Mg4InNbO8 [F-43m, no. 216] | LDA | cell volume V 627.0 Å³ | number of formula units Z 4
rubidium hexafluorohafnate(IV) [Fm-3m, no. 225] | PBE | cell volume V 750.6 Å³ | number of formula units Z 4
Ni5Al3 [Cmmm, no. 65] | r2SCAN | cell volume V 181.3 Å³ | number of formula units Z 2
Na2CO3 [P63/mcm] | PBE | cell volume V (Z = 2) 136.0 Å³
monoclinic trinickel tetraselenide | PET-MAD-S 1.6 (machine-learned potential) | cell volume V 233.2 Å³ | number of formula units Z 2
CdZnSe2 [I-42d] | r2SCAN | cell volume V 407.4 Å³ | number of atoms in the cell 16
HfZrPd12In2 [I4/mmm, no. 139] | PBEsol | cell volume V 499.3 Å³ | number of formula units Z 2 | volume per atom 15.60 Å³
NbAsP [P4/nmm, no. 129] | PBEsol | cell volume V 94.84 Å³ | number of formula units Z 2